{"compound": "Ni9In2Ga", "space_group": "P4/mmm", "method": "r²SCAN", "shear modulus G [GPa]": 79.1, "Young's modulus E [GPa]": 207, "Poisson's coefficient ν": 0.31, "density ρ [g/cc]": 9.44, "bulk modulus [GPa]": 181, "universal elastic anisotropy index": 1.1}
{"compound": "LuZrBi2", "space_group": "P-3m1", "method": "r2SCAN+rVV10", "shear modulus G [GPa]": 41, "Young's modulus E [GPa]": 105}
{"compound": "Al4Nb3O14", "space_group": "P-1", "method": "r²SCAN", "shear modulus G [GPa]": 103, "Young's modulus E [GPa]": 266}
{"compound": "La4Ni2GaGe4", "space_group": "C2/m", "method": "r²SCAN", "shear modulus G [GPa]": 39.1, "Young's modulus E [GPa]": 100, "Poisson's coefficient ν": 0.28, "density ρ [g/cc]": 7.02, "bulk modulus [GPa]": 74.4, "universal elastic anisotropy index": 0.69}
{"compound": "Ir2AgSn4", "space_group": "R-3m", "method": "r²SCAN", "shear modulus G [GPa]": 33.7, "Young's modulus E [GPa]": 90.9, "Poisson's coefficient ν": 0.35, "density ρ [g/cc]": 10.7, "bulk modulus [GPa]": 100, "universal elastic anisotropy index": 0.51}
{"compound": "Pd3Pb2As", "space_group": "Cmc21", "method": "r²SCAN", "shear modulus G [GPa]": 31.6, "Young's modulus E [GPa]": 85.6, "Poisson's coefficient ν": 0.35, "density ρ [g/cc]": 11.1, "bulk modulus [GPa]": 98.3, "universal elastic anisotropy index": 0.35}
{"compound": "Mn2Co2IrPdAl2", "space_group": "P-4m2", "method": "r²SCAN", "shear modulus G [GPa]": 93.4, "Young's modulus E [GPa]": 239, "Poisson's coefficient ν": 0.28, "density ρ [g/cc]": 9.32, "bulk modulus [GPa]": 180, "universal elastic anisotropy index": 0.91}
{"compound": "MnFeGa", "space_group": "Pnma", "method": "r²SCAN", "shear modulus G [GPa]": 70, "Young's modulus E [GPa]": 178}
{"compound": "La2Pd4Ga3Sn", "space_group": "P-4m2", "method": "r²SCAN", "shear modulus G [GPa]": 20.4, "Young's modulus E [GPa]": 57.5, "Poisson's coefficient ν": 0.41, "density ρ [g/cc]": 8.40, "bulk modulus [GPa]": 105, "universal elastic anisotropy index": 1.6}
{"compound": "PrNi3In6", "space_group": "Pmmn", "method": "r²SCAN", "shear modulus G [GPa]": 44.4, "Young's modulus E [GPa]": 114, "Poisson's coefficient ν": 0.28, "density ρ [g/cc]": 8.39, "bulk modulus [GPa]": 86.4, "universal elastic anisotropy index": 0.22}
{"compound": "Zn4O3S", "space_group": "I-42m", "method": "r²SCAN", "shear modulus G [GPa]": 39.7, "Young's modulus E [GPa]": 108, "Poisson's coefficient ν": 0.36, "density ρ [g/cc]": 5.29, "bulk modulus [GPa]": 126, "universal elastic anisotropy index": 1.5}
{"compound": "Mg6ZrO8", "space_group": "Fm-3m", "method": "r²SCAN", "shear modulus G [GPa]": 97.7, "Young's modulus E [GPa]": 237, "Poisson's coefficient ν": 0.21, "density ρ [g/cc]": 3.84, "bulk modulus [GPa]": 137, "universal elastic anisotropy index": 0.43}